| crystal | space group | system | functional | remark | result | measured |
|---|---|---|---|---|---|---|
| RbAuO | I4/mmm | at 300 K | r2SCAN | - | lattice thermal conductivity κL in the a direction 1.6 W/(m·K); b-axis lattice thermal conductivity 1.6 W/(m·K); lattice part of the thermal conductivity along c 1.8 W/(m·K) | - |
| 2H-MoSeS | - | at a temperature of 600 K | r2SCAN+rVV10 | - | lattice thermal conductivity 23 W/(m·K); isotope-pure lattice thermal conductivity (LTC) 24 W/(m·K); lattice thermal conductivity including grain-boundary scattering (100 nm grains) 13 W/(m·K); lattice thermal diffusivity αL 11 mm²/s; isochoric volumetric heat capacity 2.08 MJ/(m³ K); anharmonic phonon linewidth as a percentage of phonon frequency (weighted by heat capacity) 0.54 | - |
| Sr3ZnNiO6 | R-3c | at 300 K | r2SCAN+U | - | lattice thermal conductivity 4.6 W/(m·K); isotope-pure lattice thermal conductivity (LTC) 4.6 W/(m·K); lattice thermal conductivity including grain-boundary scattering (100 nm grains) 3.3 W/(m·K); lattice thermal diffusivity αL 1.7 mm²/s; isochoric volumetric heat capacity 2.64 MJ/(m³ K); anharmonic phonon linewidth as a percentage of phonon frequency (weighted by heat capacity) 2.4 | - |
| Cd₂SnSiP₄ | I4̄, no. 82 | at a temperature of 300 K | r2SCAN | - | lattice thermal conductivity 12 W/(m·K); isotope-pure lattice thermal conductivity (LTC) 12 W/(m·K); lattice thermal conductivity including grain-boundary scattering (100 nm grains) 3.5 W/(m·K); lattice thermal diffusivity αL 7.7 mm²/s; isochoric volumetric heat capacity 1.57 MJ/(m³ K); anharmonic phonon linewidth as a percentage of phonon frequency (weighted by heat capacity) 0.99 | - |
| La₂Te₄O₁₁ | C2/c, no. 15 | at a temperature of 300 K | r2SCAN | - | lattice thermal conductivity κL in the a direction 2.0 W/(m·K); b-axis lattice thermal conductivity 1.4 W/(m·K); lattice part of the thermal conductivity along c 1.6 W/(m·K) | - |
| GaAsSeS₃ | P1, no. 1 | at a temperature of 300 K | r2SCAN+rVV10 | - | lattice thermal conductivity κL in the a direction 3.2 W/(m·K); b-axis lattice thermal conductivity 3.3 W/(m·K); lattice part of the thermal conductivity along c 4.3 W/(m·K) | - |
| Zr₄O₅N₂ | I4cm, no. 108 | at a temperature of 300 K | r2SCAN | - | lattice thermal conductivity 6.7 W/(m·K); isotope-pure lattice thermal conductivity (LTC) 6.8 W/(m·K); lattice thermal conductivity including grain-boundary scattering (100 nm grains) 4.0 W/(m·K); lattice thermal diffusivity αL 2.6 mm²/s; isochoric volumetric heat capacity 2.60 MJ/(m³ K); anharmonic phonon linewidth as a percentage of phonon frequency (weighted by heat capacity) 2.7 | - |
| MgTe | Pmmn, no. 59 | at a temperature of 300 K | r2SCAN+rVV10 | - | lattice thermal conductivity 2.4 W/(m·K); isotope-pure lattice thermal conductivity (LTC) 2.5 W/(m·K); lattice thermal conductivity including grain-boundary scattering (100 nm grains) 1.8 W/(m·K); lattice thermal diffusivity αL 2.2 mm²/s; isochoric volumetric heat capacity 1.11 MJ/(m³ K); anharmonic phonon linewidth as a percentage of phonon frequency (weighted by heat capacity) 1.7 | - |
| LaS2 | Pnma | at 600 K | r2SCAN | - | lattice thermal conductivity κL in the a direction 1.6 W/(m·K); b-axis lattice thermal conductivity 1.3 W/(m·K); lattice part of the thermal conductivity along c 1.6 W/(m·K) | - |
| LaYO₂Se | P2₁/m, no. 11 | at a temperature of 600 K | r2SCAN | - | lattice thermal conductivity 2.8 W/(m·K); isotope-pure lattice thermal conductivity (LTC) 2.9 W/(m·K); lattice thermal conductivity including grain-boundary scattering (100 nm grains) 2.3 W/(m·K); lattice thermal diffusivity αL 1.4 mm²/s; isochoric volumetric heat capacity 1.96 MJ/(m³ K); anharmonic phonon linewidth as a percentage of phonon frequency (weighted by heat capacity) 3.8 | - |
| Ba₃MnTa₂O₉ | P3̄m1, no. 164 | at a temperature of 300 K | r2SCAN+U | - | lattice thermal conductivity κL in the a direction 4.6 W/(m·K); b-axis lattice thermal conductivity 4.6 W/(m·K); lattice part of the thermal conductivity along c 3.7 W/(m·K) | - |
| Y₂SnTe₄ | C2/m, no. 12 | at a temperature of 300 K | r2SCAN+rVV10 | - | lattice thermal conductivity κL in the a direction 0.95 W/(m·K); b-axis lattice thermal conductivity 1.5 W/(m·K); lattice part of the thermal conductivity along c 0.99 W/(m·K) | - |
| ScInIrO₆ | P3̄1c, no. 163 | at a temperature of 600 K | r2SCAN | - | lattice thermal conductivity κL in the a direction 4.9 W/(m·K); b-axis lattice thermal conductivity 4.9 W/(m·K); lattice part of the thermal conductivity along c 4.0 W/(m·K) | - |
| SrMg2P2 | P-3m1 | at 600 K | r2SCAN | - | lattice thermal conductivity κL in the a direction 3.9 W/(m·K); b-axis lattice thermal conductivity 3.9 W/(m·K); lattice part of the thermal conductivity along c 3.0 W/(m·K) | - |
| ZnNbO₃F | C2/m, no. 12 | at a temperature of 300 K | r2SCAN | - | lattice thermal conductivity κL in the a direction 3.3 W/(m·K); b-axis lattice thermal conductivity 6.4 W/(m·K); lattice part of the thermal conductivity along c 5.4 W/(m·K) | - |
| Ba3Fe2WO9 | P63mc | at 600 K | r2SCAN+U | - | lattice thermal conductivity 1.7 W/(m·K); isotope-pure lattice thermal conductivity (LTC) 1.7 W/(m·K); lattice thermal conductivity including grain-boundary scattering (100 nm grains) 1.6 W/(m·K); lattice thermal diffusivity αL 0.60 mm²/s; isochoric volumetric heat capacity 2.86 MJ/(m³ K); anharmonic phonon linewidth as a percentage of phonon frequency (weighted by heat capacity) 6.3 | - |
| Lu₅Y₃O₁₂ | I2₁2₁2₁, no. 24 | at a temperature of 300 K | r2SCAN | - | lattice thermal conductivity κL in the a direction 11 W/(m·K); b-axis lattice thermal conductivity 11 W/(m·K); lattice part of the thermal conductivity along c 11 W/(m·K) | - |
| Er₂O₂S | P3̄m1, no. 164 | at a temperature of 300 K | r2SCAN | - | lattice thermal conductivity κL in the a direction 18 W/(m·K); b-axis lattice thermal conductivity 18 W/(m·K); lattice part of the thermal conductivity along c 12 W/(m·K) | - |
| MgP₂ | Pna2₁, no. 33 | at a temperature of 600 K | r2SCAN | - | lattice thermal conductivity 5.6 W/(m·K); isotope-pure lattice thermal conductivity (LTC) 5.6 W/(m·K); lattice thermal conductivity including grain-boundary scattering (100 nm grains) 3.4 W/(m·K); lattice thermal diffusivity αL 3.3 mm²/s; isochoric volumetric heat capacity 1.72 MJ/(m³ K); anharmonic phonon linewidth as a percentage of phonon frequency (weighted by heat capacity) 2.4 | - |
| Ca₄Ta₂O₉ | P3̄c1, no. 165 | at a temperature of 300 K | r2SCAN | - | lattice thermal conductivity 4.9 W/(m·K); isotope-pure lattice thermal conductivity (LTC) 4.9 W/(m·K); lattice thermal conductivity including grain-boundary scattering (100 nm grains) 3.3 W/(m·K); lattice thermal diffusivity αL 2.0 mm²/s; isochoric volumetric heat capacity 2.40 MJ/(m³ K); anharmonic phonon linewidth as a percentage of phonon frequency (weighted by heat capacity) 2.0 | - |
| Hf₂ZrNi₄As₄ | Pm, no. 6 | at a temperature of 600 K | r2SCAN | metallic, and in good metals electrons carry most of the heat; the lattice part leaves out scattering by electrons, so may be too high | lattice thermal conductivity κL in the a direction 1.6 W/(m·K); b-axis lattice thermal conductivity 2.6 W/(m·K); lattice part of the thermal conductivity along c 2.2 W/(m·K) | - |
| CuWO₃F₂ | P2₁/m, no. 11 | at a temperature of 300 K | r2SCAN | - | lattice thermal conductivity κL in the a direction 4.6 W/(m·K); b-axis lattice thermal conductivity 2.5 W/(m·K); lattice part of the thermal conductivity along c 4.6 W/(m·K) | - |
| Rh2O3(II)-type Fe₂O₃ | - | at a temperature of 300 K | r2SCAN+U | - | lattice thermal conductivity κL in the a direction 8.4 W/(m·K); b-axis lattice thermal conductivity 9.3 W/(m·K); lattice part of the thermal conductivity along c 8.4 W/(m·K) | Fe2O3 (haematite, R-3c): thermal conductivity = 12.1 W/(m K) (single crystal, along c, 298 K); Fe2O3 (hematite, R-3c): thermal conductivity = 14.7 W/(m K) (in the basal plane, 298 K) |
| beta-MoSi2 | P6222 | at 600 K | r2SCAN | - | lattice thermal conductivity 9.5 W/(m·K); isotope-pure lattice thermal conductivity (LTC) 9.9 W/(m·K); lattice thermal conductivity including grain-boundary scattering (100 nm grains) 7.2 W/(m·K); lattice thermal diffusivity αL 3.2 mm²/s; isochoric volumetric heat capacity 2.98 MJ/(m³ K); anharmonic phonon linewidth as a percentage of phonon frequency (weighted by heat capacity) 1.0 | - |